Computed values

InCuAgSc(110) slab (F-43m), 13.8 Å thick layer by HSE06 → calculated energy band gap 0.00 eV